First-principles data

[r2SCAN meta-GGA] K5HBr4 in I4/mmm, tetragonal: unit cell volume (Z = 2) = 687.2 Å³
[PET-OMat-S (machine-learned potential)] Fe2RuMn3Ni2 in R3m, rhombohedral: unit cell volume (hexagonal axes, Z = 3) = 276.4 Å³
[DFT-LDA] Ga3Al2P5 in R3m, rhombohedral: unit cell volume (hexagonal axes) = 595.1 Å³, number of formula units Z = 3
[r2SCAN meta-GGA] LaSc4Au5 in P4/mmm, tetragonal: unit cell volume = 205.9 Å³, number of atoms in the cell = 10, volume per atom = 20.59 Å³
[GGA-PBEsol] HfNbC2 in I4_1/amd, tetragonal: unit cell volume (Z = 4) = 185.1 Å³
[GGA-PBEsol] Cu2SiS4 in I-42m, tetragonal: unit cell volume = 255.7 Å³, number of formula units Z = 2
[optB86b-vdW] MoVRuC in P-3m1, trigonal: unit cell volume (8 atoms) = 96.52 Å³
[GFN1-xTB (tight binding)] anti-rutile Ti2N: unit cell volume = 73.94 Å³, number of atoms in the cell = 6
[r2SCAN meta-GGA] TlCdRhCl6 in P312, trigonal: unit cell volume (Z = 1) = 256.8 Å³
[r2SCAN meta-GGA] Na2AgFeF6 in P2_1/c, monoclinic: unit cell volume = 264.0 Å³, number of formula units Z = 2
[TPSS] TaMoNiAl in F-43m, cubic: unit cell volume (Z = 4) = 234.9 Å³
[PET-MAD-S 1.6 (machine-learned potential)] KBiTeSe in R3m, rhombohedral: unit cell volume (hexagonal axes) = 406.3 Å³, number of formula units Z = 3
[PET-OMat-S (machine-learned potential)] wurtzite InSb: unit cell volume = 146.1 Å³, number of atoms in the cell = 4
[r2SCAN meta-GGA] Mn2CoAlC in P4/mmm, tetragonal: unit cell volume (Z = 1) = 58.40 Å³
[HSE06 hybrid DFT] Ga2S3 in R-3, rhombohedral: unit cell volume (hexagonal axes, Z = 6) = 561.9 Å³
[HSEsol] CsAu3S2 in P63/mmc: unit cell volume (Z = 2) = 405.2 Å³
[GGA-PBE] SnAl3 in Cmmm, orthorhombic: unit cell volume (8 atoms) = 158.3 Å³
[r2SCAN meta-GGA] Sc6Ga2N in Fm-3m, cubic: unit cell volume = 676.1 Å³, number of atoms in the cell = 36
[GGA-PBE] Li3Ge in Fm-3m, cubic: unit cell volume = 243.0 Å³, number of atoms in the cell = 16
[r2SCAN+rVV10] VPt3 in Pm-3m, cubic: unit cell volume = 58.60 Å³, number of formula units Z = 1
[SevenNet-l3i5 (machine-learned potential)] SrAgLiSi2 in I-4m2, tetragonal: unit cell volume = 204.7 Å³, number of formula units Z = 2, volume per atom = 20.47 Å³
[GGA-PBEsol] AlSi3C3N in Pm, monoclinic: unit cell volume (Z = 1) = 83.11 Å³, volume per atom = 10.39 Å³
[GGA-PBEsol] wurtzite BeTe in P6_3mc, hexagonal: unit cell volume (Z = 2) = 88.33 Å³
[PET-OMat-S (machine-learned potential)] PbMgSSe in P3m1, trigonal: unit cell volume (4 atoms) = 125.6 Å³, volume per atom = 31.39 Å³
[GGA-PBEsol] Ag2CdSnSe2Te2 in Fmm2, orthorhombic: unit cell volume (Z = 4) = 958.1 Å³, volume per atom = 29.94 Å³
[r2SCAN meta-GGA] SrPt2Zn3 in Cmcm, orthorhombic: unit cell volume = 455.2 Å³, number of atoms in the cell = 24, volume per atom = 18.97 Å³
[r2SCAN+SOC] ZrVC2 in R-3m, rhombohedral: unit cell volume (hexagonal axes, Z = 3) = 130.7 Å³
[PET-OMAD-S (machine-learned potential)] matlockite-type PbFBr: unit cell volume = 130.2 Å³, number of atoms in the cell = 6
[r2SCAN meta-GGA] K4Au4SnSi in C2: unit cell volume = 561.1 Å³, number of atoms in the cell = 20
[GGA-PBEsol] TiNb2V2N5 in P3m1, trigonal: unit cell volume = 95.37 Å³, number of atoms in the cell = 10
[GGA-PBEsol] KCdBiBr6 in P312, trigonal: unit cell volume (Z = 1) = 321.8 Å³
[r2SCAN+rVV10] Sr2GeS4 in P2_1/m, monoclinic: unit cell volume = 347.6 Å³, number of atoms in the cell = 14